DFT results

1. tetragonal CuFe$_2$InSe$_4$ (I-42m, no. 121): r²SCAN net spin moment 0.00 μB/atom
2. cubic Cs$_2$AgYI$_6$ (Fm-3m, no. 225): HSE06 theoretical band gap E$_g$ 3.68 eV
3. tetragonal Cu$_2$CdSnTe$_4$ (I-42m, no. 121), [001] axis strained uniaxially by -0.8%: LDA volume per atom 28.2 Å3/atom
4. LaScIn (P4/nmm): r²SCAN mean Bader charge on lanthanum atoms 1.16 e, mean Bader charge on scandium atoms 1.21 e, mean Bader charge on indium atoms -2.37 e